Calculated properties

interface of ZnCdSe (18.75% Zn) with Hg0.125Cd0.8125Mg0.0625S0.4375Se0.5625 grown on InP(001)
functional: HSE06 + spin-orbit coupling
band offset CBM(Hg0.125Cd0.8125Mg0.0625S0.4375Se0.5625) − CBM(Zn0.1875Cd0.8125Se): -0.143 eV
band offset VBM(Zn0.1875Cd0.8125Se) − VBM(Hg0.125Cd0.8125Mg0.0625S0.4375Se0.5625): 0.133 eV
theoretical bandgap of Zn0.1875Cd0.8125Se: 1.46 eV
theoretical bandgap of Hg0.125Cd0.8125Mg0.0625S0.4375Se0.5625: 1.45 eV

interface of La0.5Y0.5ScO3 with K0.5Ag0.5NbO3 grown on SrTiO3(001)
functional: a dielectric-dependent hybrid + spin-orbit coupling
remark: this method failed a lab check: barrier for electrons
band offset CBM(K0.5Ag0.5NbO3) − CBM(La0.5Y0.5ScO3): -3.21 eV

interface of CaZrO3 with Sr0.5Pb0.5Sn0.5Ti0.5O3 grown on CaZrO3(001)
functional: a dielectric-dependent hybrid + spin-orbit coupling
remark: this method failed a lab check: barrier for electrons
band offset CBM(Sr0.5Pb0.5Sn0.5Ti0.5O3) − CBM(CaZrO3): -1.211 eV

interface of SiGe (68.75% Ge) with GeSn (6.25% Sn) grown on Ge(001)
functional: HSE06 + spin-orbit coupling
band offset CBM(Ge0.9375Sn0.0625) − CBM(Si0.3125Ge0.6875): 0.109 eV
band offset VBM(Si0.3125Ge0.6875) − VBM(Ge0.9375Sn0.0625): -0.317 eV
theoretical bandgap of Si0.3125Ge0.6875: 0.753 eV
theoretical bandgap of Ge0.9375Sn0.0625: 0.546 eV

interface of SiGe (25% Ge) with SiGe (62.5% Ge) grown on Si0.75Ge0.25(001)
functional: HSE06 + spin-orbit coupling
band offset CBM(Si0.375Ge0.625) − CBM(Si0.75Ge0.25): 0.183 eV
band offset VBM(Si0.75Ge0.25) − VBM(Si0.375Ge0.625): -0.389 eV
theoretical bandgap of Si0.75Ge0.25: 1.02 eV
theoretical bandgap of Si0.375Ge0.625: 0.814 eV

KNbO3/SrHf0.25Sn0.75O3 on KNbO3(001)
functional: a dielectric-dependent hybrid + spin-orbit coupling
remark: this method failed a lab check: barrier for electrons
band offset CBM(SrHf0.25Sn0.75O3) − CBM(KNbO3): 1.940 eV

interface of AlGaAs (43.75% Al) with AlAsP (12.5% P) grown on GaAs(001)
functional: HSE06 + spin-orbit coupling
band offset CBM(AlAs0.875P0.125) − CBM(Al0.4375Ga0.5625As): -0.326 eV
band offset VBM(Al0.4375Ga0.5625As) − VBM(AlAs0.875P0.125): 0.384 eV
theoretical bandgap of Al0.4375Ga0.5625As: 1.916 eV
theoretical bandgap of AlAs0.875P0.125: 1.974 eV

interface of β-(In0.125Ga0.875)2O3 with β-Al1.25In0.5Ga0.25O3 grown on β-Al0.25In0.5Ga1.25O3(010)
functional: a dielectric-dependent hybrid + spin-orbit coupling
band offset CBM(β-Al1.25In0.5Ga0.25O3) − CBM(β-(In0.125Ga0.875)2O3): 0.667 eV
theoretical bandgap of β-(In0.125Ga0.875)2O3: 4.652 eV
theoretical bandgap of β-Al1.25In0.5Ga0.25O3: 5.431 eV

interface of ZnCdS (25% Zn) with Ge grown on Ge(110)
functional: HSE06 + spin-orbit coupling
remark: this method failed a lab check: barrier for electrons
band offset CBM(Ge) − CBM(Zn0.25Cd0.75S): 0.324 eV

interface of Zn0.875Cd0.125Se0.3125Te0.6875 with ZnCdSe (43.75% Zn) grown on InP(110)
functional: HSE06 + spin-orbit coupling
band offset CBM(Zn0.4375Cd0.5625Se) − CBM(Zn0.875Cd0.125Se0.3125Te0.6875): -0.768 eV
band offset VBM(Zn0.875Cd0.125Se0.3125Te0.6875) − VBM(Zn0.4375Cd0.5625Se): 0.799 eV
theoretical bandgap of Zn0.875Cd0.125Se0.3125Te0.6875: 1.653 eV
theoretical bandgap of Zn0.4375Cd0.5625Se: 1.684 eV

interface of GaPSb (31.25% Sb) with In0.0625Al0.25Ga0.6875As0.625P0.375 grown on GaAs(001)
functional: HSE06 + spin-orbit coupling
band offset CBM(In0.0625Al0.25Ga0.6875As0.625P0.375) − CBM(GaP0.6875Sb0.3125): -0.011 eV
band offset VBM(GaP0.6875Sb0.3125) − VBM(In0.0625Al0.25Ga0.6875As0.625P0.375): 0.425 eV
theoretical bandgap of GaP0.6875Sb0.3125: 1.456 eV
theoretical bandgap of In0.0625Al0.25Ga0.6875As0.625P0.375: 1.870 eV

interface of CaHfO3 with Ba0.5Sr0.5TiO3 grown on SrTiO3(001)
functional: a dielectric-dependent hybrid + spin-orbit coupling
remark: this method failed a lab check: barrier for electrons
band offset CBM(Ba0.5Sr0.5TiO3) − CBM(CaHfO3): -2.752 eV